First-principles data

KNaAgP in P21/m by r2SCAN+rVV10 shifted to the HSE06 gap → computed energy difference ΔE (absorption onset minus band gap) 0.48 eV, direct optical absorption onset E_onset at 10 μm⁻¹ 2.03 eV, ideal solar conversion efficiency of a 0.5 micron thick PV cell without phonon-assisted absorption 16.5 %
orthorhombic AlSr2Te5Y in Cmc2_1, self-trapped electron by r2SCAN+rVV10 (remark: no self-trapped carrier was found) → energy gain of the trapped state over the delocalized state 0.00 eV
hexagonal Ga2LaNi4Y in P-6m2 by GGA-PBEsol → DOS within ~0.2 eV of E_F 0.616 states/eV per atom, Hill shear modulus 38.40 GPa, modulus of elasticity (Hill average) 101.5 GPa, second-order elastic constant C11 191.8 GPa, second-order elastic constant C12 86.63 GPa, second-order elastic constant C13 56.89 GPa
orthorhombic AsFr3Tl in Cmcm by r2SCAN+rVV10 → imaginary part of the interband dielectric function at 3 eV 6.1, imaginary part of the interband dielectric function at 5 eV 2.2
triclinic CoO14S2Sm2Te2 in P-1 by r2SCAN+U → Co-site V_zz 10.2 ×10²¹ V/m², Co quadrupolar asymmetry parameter η_Q 0.45, Co quadrupolar coupling constant C_Q (absolute value) 104 MHz, highest Co NQR frequency 21.8 MHz, Te-site V_zz -48.8 ×10²¹ V/m², Te quadrupolar asymmetry parameter η_Q 0.13
Tl2PbNi2O6 in C2/m by HSE → size of the largest magnetic moment inside any nickel atomic sphere 1.65 μ_B, size of the largest magnetic moment inside any oxygen atomic sphere 0.14 μ_B, size of the largest magnetic moment inside any thallium atomic sphere 0.13 μ_B
orthorhombic AgMnSe4Sn in Imma by r²SCAN → mass per unit volume 5.83 g/cm^3
RhSi3P3 in P21 by r²SCAN → elastic modulus c44 78.3 GPa, elastic modulus c55 97.3 GPa, elastic modulus c66 63.7 GPa, elastic modulus c15 -2.3 GPa, elastic modulus c25 -2.6 GPa, elastic modulus c35 -1.0 GPa